Simulation summary

CdCN2 in R-3m
functional: r2SCAN+D4
formation energy per atom: -0.05 eV/atom

Al4InZn3Ba2 in P-4m2
functional: DFT-r2SCAN
avg. Bader charge (Ba): 1.16 e
avg. Bader charge (Zn): -0.90 e
avg. Bader charge (In): -0.81 e
avg. Bader charge (Al): 0.30 e

LaTeCl in Pnma
functional: r2SCAN+rVV10
main component Vzz of the EFG tensor at Cl: 3.30 ×10²¹ V/m²
electric field gradient asymmetry η at the chlorine nucleus: 0.24
magnitude of CQ(Cl): 6.51 MHz
highest nuclear quadrupole resonance frequency of chlorine: 3.29 MHz

CsBaRhO3 in C2/m
functional: DFT-r2SCAN
E above hull: 23 meV/atom
cohesive energy (E_coh): 4.51 eV/atom
density ρ: 5.91 g/cm3